Calculated properties

We ran DFT (r2SCAN) on SrCrSiO4 [C2/c, #15] and found that its magnetic moment is 0.00 μB per formula unit. When Ni2TeO6 [P-31m, #162] is calculated with DFT (r2SCAN), the magnetic moment is 0.00 μB per formula unit. We ran r2SCAN+U on Na2Ni3O6 [C2/m, #12] and found that its magnetic moment is 0.00 μB per formula unit. When LiBa6SbN2 [P-6m2, #187] is calculated with r2SCAN+rVV10 (remark: the magnetic order is undecided), the magnetic moment is 1.08 μB per formula unit. We ran r2SCAN+D4 on AsI3 [P21/c, #14] and found that its magnetic moment is 0.00 μB per formula unit. When Ba2ZrSe4 [I4/mmm, #139] is calculated with vdW-DF3-opt2, the magnetic moment is 0.00 μB per formula unit. We ran DFT (r2SCAN) on V2W3Cr4 [P-3m1, #164] and found that its magnetic moment is 0.00 μB per formula unit. We ran hybrid DFT (HSE06) on Y13Ir3O24 [R-3, #148] and found that its magnetic moment is 0.00 μB per formula unit. We ran DFT (r2SCAN) on johachidolite CaAlB3O7 and found that its magnetic moment is 0.00 μB per formula unit. We ran hybrid DFT (HSE06) on PrNiSi2 [Amm2, #38] (remark: another spin order may be lower) and found that its magnetic moment is 2.10 μB per formula unit. We ran r2SCAN+U on LiVTcO4 [Cm, #8] and found that its magnetic moment is 0.00 μB per formula unit. When Sc4SbS2 [Cmcm, #63] is calculated with DFT (r2SCAN), the magnetic moment is 0.00 μB per formula unit. When Cr2Ir2C [R-3m, #166] is calculated with DFT-PBEsol, the magnetic moment is 0.00 μB per formula unit. We ran DFT (r2SCAN) on FeCo3 [P63/mmc] and found that its magnetic moment is 8.15 μB per formula unit. When BeWO4 [P21/c] is calculated with DFT (r2SCAN), the magnetic moment is 0.00 μB per formula unit. When Mn2FeRu [I4/mmm] is calculated with DFT (r2SCAN), the magnetic moment is 0.00 μB per formula unit. We ran DFT (r2SCAN) on RbSc4Zr3N8 [P63/mmc, #194] and found that its magnetic moment is 0.00 μB per formula unit. We ran DFT-PBEsol on Ni2MnTl [Fm-3m, #225] (remark: another spin order may be lower) and found that its magnetic moment is 4.29 μB per formula unit. We ran DFT-PBE on LiBaInP2 [Pmc21, #26] and found that its magnetic moment is 0.00 μB per formula unit. We ran DFT-PBEsol on Ni5Si [Pmmn, #59] and found that its magnetic moment is 0.22 μB per formula unit. We ran DFT (r2SCAN) on Mg2Pd6Ag [P42/mnm, #136] and found that its magnetic moment is 0.00 μB per formula unit. When Mn2AlGa [P4/mmm, #123] is calculated with HISS (remark: other calculations of this phase find no net moment), the magnetic moment is 8.24 μB per formula unit. When CsRaSn4 [F-43m] is calculated with DFT (r2SCAN), the magnetic moment is 0.00 μB per formula unit. We ran DFT (r2SCAN) on Zn4Ge5As6Te [F-43m, #216] and found that its magnetic moment is 0.00 μB per formula unit.